Calculated properties

At the DFT (r2SCAN) level, SrSnV<sub>2</sub>O<sub>8</sub> (No. 15) (evaluated at temperature T = 600 K) shows a force from third-order IFCs as % of that from second-order IFCs at classical thermal displacements of 21, a four-phonon scattering as a percentage of all scattering of heat-carrying phonons of 24 and a coherences' conductivity κ<sub>C</sub> as a percentage of total lattice thermal conductivity of 45.
At the HSE06 + SOC level, mobile electrons in Ba<sub>2</sub>YInTe<sub>5</sub> (No. 36) shows a maximum S²σ/τ at 300 K of 3.8 ×10¹⁰ W/(m K² s), a maximum S²σ/τ at 600 K of 9.9 ×10¹⁰ W/(m K² s) and a maximum S²σ/τ at 900 K of 16 ×10¹⁰ W/(m K² s).
According to hybrid DFT (HSE06), Hf<sub>2</sub>IrCu (No. 225) has an average volume per atom of 17 Å³ per atom.
At the r²SCAN + SOC level, V6Fe7 (R-3m) shows a magnetic anisotropy energy density of 0.45 MJ/m³, an E<sub>MCA</sub> of 0.041 meV per magnetic atom, a magnetocrystalline anisotropy field μ₀H_A of 1.9 T, a magnetic hardness parameter √(K/(μ₀M_s²)) of 1.30, a theoretical maximum energy product of 67 kJ/m³ and a spin magnetization μ₀M of 0.58 T.
According to DFT (r2SCAN), RhCuZnGa (F-43m) has a bare conduction-electron plasma energy E<sub>p</sub> of 7.72 eV, a lowest plasmon energy ħω_pl of 14.43 eV, a localized surface plasmon resonance quality factor −ε<sub>1</sub>/ε<sub>2</sub> at 633 nm of 0.74, a solar absorptance of an opaque sample of 30 %, a visible transmittance T<sub>vis</sub> at a film thickness of 10 nm of 47 % and an average interband ε₂ between 800 and 2500 nm of 11.
At the rVV10 level, PdTe<sub>2</sub>Br<sub>6</sub> (No. 2) shows an a of 5.131 Å, a cell parameter along the b axis of 6.766 Å, a lattice constant c of 9.172 Å, a ρ of 4.673 g/cm3, a mean nearest-neighbour (NN) spacing of 2.546 Å and a shortest Te–neighbor distance in the first coordination shell of 2.551 Å.
At the DFT (r2SCAN) level, the (100) surface of MgAg2GeS4 (I-4) (8.5 Å film) shows a surface electron affinity of 4.5 eV.
According to DFT (r2SCAN), La<sub>9</sub>In<sub>2</sub>Sn (No. 123) has a formation enthalpy of -0.4 eV atom⁻¹.
At the DFT (r2SCAN) level, MgPd7Sb2 (I4/mmm) shows an imaginary dielectric function ε<sub>2</sub> (interband only) at 0.5 eV of 88, an imaginary dielectric function ε<sub>2</sub> (interband only) at 0.75 eV of 40, an imaginary dielectric function ε<sub>2</sub> (interband only) at 1 eV of 23, an imaginary dielectric function ε<sub>2</sub> (interband only) at 1.25 eV of 23, an imaginary dielectric function ε<sub>2</sub> (interband only) at 1.5 eV of 28 and an imaginary dielectric function ε<sub>2</sub> (interband only) at 2 eV of 19.
At the DFT (r2SCAN) level, BaZn<sub>2</sub>Ga<sub>2</sub> (No. 129) shows a G of 34.2 GPa, a Young's modulus of 84.3 GPa, a Poisson ratio of 0.23, a ρ of 6.17 g/cm3, a bulk modulus of elasticity of 52.6 GPa and a universal anisotropy index A^U of 0.50.
According to DFT-PBEsol, Rb<sub>2</sub>Au<sub>6</sub>SnSi (No. 160) has a reflectance R at λ = 589 nm of 42.98 %, a refractive index at 589 nm of 3.010, a k (589 nm) of 2.244 and a k (193 nm) of 1.444.
At the DFT (r2SCAN) level, β-GaO(OH) (Pmn21) shows a refractive index for light polarized along the a axis of 1.905, a refractive index for light polarized along the b axis of 1.918 and a refractive index for polarisation parallel to the c-axis of 1.904. Experiment gives GaO(OH) (orthorhombic, Pnma) a refractive index of 1.84 (single value). Experiment gives GaO(OH) (Pnma) a refractive index of 1.827 (at 589 nm).